Q: What does r2SCAN+SOC give for CdInPSe (R3m) (remark: The undoped crystal's own electrons and holes change the coefficient by 10 μV/K or more up to 10¹⁸ per cm³ at 900 K, and the second set's often at heavier doping and lower temperature too. Those values hang on the gap, and on giving electrons and holes the same relaxation time. r2SCAN usually makes a gap too narrow. HSE06 gives these bands a gap of 1.29 eV)?
A: The intrinsic thermopower at 600 K is -587 μV K⁻¹ and the intrinsic thermopower at 900 K is -373 μV K⁻¹.

Q: What does r2SCAN+rVV10 give for AlIn2P3 (#164) (under biaxial strain of -2% in the (0001) plane)?
A: The density of states within about 0.2 eV of the Fermi energy is 0.434 states/eV per atom, the E_strained − E_unstrained is 7.439 meV/atom and the average in-plane stress (tensile positive) is -3.304 GPa.

Task: estimate the SevenNet-l3i5 (machine-learned potential) result for W3Zr5 (#123) (remark: doubtful: it relaxed to a cell whose proportions differ from the given one's by over 8%; without LO-TO splitting).
Answer: top zone-centre optical mode 223 cm⁻¹

Task: estimate the r2SCAN+rVV10 result for BiCaSc (#129).
Answer: average Bader charge of Ca 1.34 e, average Bader charge of Sc 0.81 e and average Bader charge of Bi -2.14 e

Task: estimate the DFT-r2SCAN result for B2CrHf2 (#127).
Answer: first-neighbor distance r(B–B) 1.86 Å, NN Hf–B separation 2.49 Å and NN Cr–B separation 2.50 Å

Task: estimate the AM05 result for FeMnSnV (#216) (lattice fixed to that of TaMnFeSn).
Answer: net spin moment 0.0 μ_B/atom

Task: estimate the DFT-r2SCAN result for Cr3GaSe8Ti (#160).
Answer: one-dimensional rms displacement of Ga atoms at 298 K 0.087 Å, one-dimensional rms displacement of Cr atoms at 298 K 0.085 Å, one-dimensional rms displacement of Ti atoms at 298 K 0.093 Å and one-dimensional rms displacement of Se atoms at 298 K 0.088 Å

Q: What does DFT-r2SCAN give for Hf2MgN6Zr3 (#12)?
A: The second-order elastic constant C46 is 24.6 GPa.

Task: estimate the DFT-HSE06 result for PdTe2O5 (C2/c).
Answer: calculated Eg^dir 2.59 eV, calculated band gap with SOC 2.57 eV and calculated smallest direct gap including spin–orbit coupling (SOC) 2.57 eV

Q: What does DFT-r2SCAN give for CCo6Ge2 (#123)?
A: The Co 3d PDOS per atom integrated over occupied states is 7.8, the mean energy of the filled cobalt 3d states measured from the Fermi level is -2.48 eV, the Ge 4s PDOS per atom integrated over occupied states is 1.5, the mean energy of the filled germanium 4s states measured from the Fermi level is -10.07 eV, the Ge 4p PDOS per atom integrated over occupied states is 3.1 and the mean energy of the filled germanium 4p states measured from the Fermi level is -4.83 eV.

Q: What does DFT-r2SCAN give for the (110) surface of TiGe2O6 (C2/c)?
A: The E_vac − E_VBM is 7.9 eV.

Q: What does DFT-r2SCAN give for Ho6O12Sb (#148)?
A: The mean atomic volume is 13 Å^3/atom.

Task: estimate the DFT-PBEsol result for CaMgZnAl (F-43m) (at 3 GPa) (remark: without LO-TO splitting).
Answer: top zone-centre optical mode 279 cm⁻¹

Task: estimate the r2SCAN with HSE06 band edges result for a beryllium self-interstitial in BeS (#160) (remark: further charges may be stable).
Answer: ZPL for capture of a valence-band hole (initial charge state +1) 3.15 eV, Franck–Condon shift for hole capture at charge +1 1.08 eV, Eem (radiative h⁺ capture, initial charge +1) 2.07 eV and emission FWHM at room temperature for hole capture in charge state +1 0.63 eV

Task: estimate the r2SCAN+SOC result for free carriers (electrons) in cubic La2O3.
Answer: Seebeck coefficient at 600 K and a carrier concentration of 1e+18 cm⁻³ -537 μV K⁻¹, Seebeck coefficient at 600 K and a carrier concentration of 1e+19 cm⁻³ -340 μV K⁻¹ and Seebeck coefficient at 600 K and a carrier concentration of 1e+20 cm⁻³ -157 μV K⁻¹

Q: What does r2SCAN+U give for Co2LiO6Te (#1)?
A: The 300 K effective density of valence-band states NV is 4.5e+20 cm^-3, the valence-band separation Ev1 − Ev2 within the VBM spin channel is 0.02 eV and the depth of the opposite-spin valence-band top below the VBM is 0.09 eV.

Task: estimate the revTPSS result for LuAl2GaN4 (Cmmm).
Answer: formation energy from the elements -1.0 eV atom⁻¹

Task: estimate the DFT-r2SCAN result for Ir2Si2Zr (#139).
Answer: imaginary part of the dielectric constant due to interband transitions at 3 eV 12 and imaginary part of the dielectric constant due to interband transitions at 5 eV 9.7

Task: estimate the r2SCAN+rVV10 with HSE06 band edges result for bromine on the iodine site in BrIPb (#62) (under the most favorable growth conditions for the defect).
Answer: ΔHf (EF = E_VBM + Eg/2) 0.08 eV

Task: estimate the DFT-r2SCAN result for YAgGa (P-62m).
Answer: mean atomic volume 21 Å^3/atom

Q: What does DFT-r2SCAN give for inverse perovskite AlCSc3?
A: The avg. on-site spring constant k of Sc is 144 N/m, the avg. on-site spring constant k of Al is 77 N/m and the avg. on-site spring constant k of C is 184 N/m.

Q: What does DFT-r2SCAN give for Dy2O14S2Te2Zn (#2) (temperature: 300 K)?
A: The constant-volume heat capacity is 2.17 MJ/(m³ K).

Task: estimate the DFT-HSE06 result for the (111) surface of CaY2Te2Se2 (P2/m) (ending in Se over CaY2Te2, from the bulk band edges).
Answer: surface EA 3.7 eV

Q: What does MVS give for Cd2Mg3Pd4 (#164)?
A: The density of states within about 0.2 eV of the Fermi energy is 0.331 states/eV per atom.

Task: estimate the HSE06+SOC result for free carriers (electrons) in KLaO3Pd (#12).
Answer: Seebeck coefficient at 900 K and a carrier concentration of 1e+18 cm⁻³ -700 μV K⁻¹, Seebeck coefficient at 900 K and a carrier concentration of 1e+19 cm⁻³ -501 μV K⁻¹, Seebeck coefficient at 900 K and a carrier concentration of 1e+20 cm⁻³ -304 μV K⁻¹ and Seebeck coefficient at 900 K and a carrier concentration of 1e+21 cm⁻³ -120 μV K⁻¹

Q: What does r2SCAN+SOC give for CuZn2AlSe4 (I-42m)?
A: The intrinsic thermopower at 900 K is -660 μV K⁻¹.

Q: What does DFT-r2SCAN give for Sc4Ni3 (C2/m)?
A: The ρ × λ (worst axis) is 20.2 ×10⁻¹⁶ Ω m².

Q: What does DFT-r2SCAN give for ordered Hf0.5Ti2.5N2 (#12)?
A: The volume-specific absorption cross-section σ_abs/V of a small sphere in H₂O (400–700 nm) is 18 μm²/μm³ and the volume-specific absorption cross-section σ_abs/V of a small sphere in H₂O (700–1350 nm) is 4.9 μm²/μm³.

Q: What does r2SCAN shifted to the HSE06 gap give for Na4PtSc3O8 (C2/m)?
A: The RI (long-wavelength limit) is 2.00, the electronic part of the relative permittivity (εel) is 4.02, the refractive index at 589 nm is 2.10, the birefringence in the long-wavelength limit is 0.197, the Δn at 589 nm is 0.299 and the direct absorption onset at α = 1 μm⁻¹ is 2.45 eV.

Q: What does DFT-r2SCAN give for OSc3Zn (#12)?
A: The Sc 3d partial density of states at the Fermi level per eV per Sc atom is 0.64, the Zn 3d partial density of states at the Fermi level per eV per Zn atom is 0.015 and the O 2p partial density of states at the Fermi level per eV per O atom is 0.034.

Q: What does r2SCAN, for the best-conducting or the mean polarisation give for Bi2K5Sb2 (#12) (wavelength: 633, thickness: 10)?
A: The energy of the lowest-lying plasmon mode for the most conducting or the mean polarization is 0.88 eV and the photon energy at which the interband ε2 reaches 1 for the best-conducting or the mean polarization is 0.37 eV.

Q: What does DFT-r2SCAN give for Y6Co2In (Immm)?
A: The net spin moment is 0.0 μ_B/atom.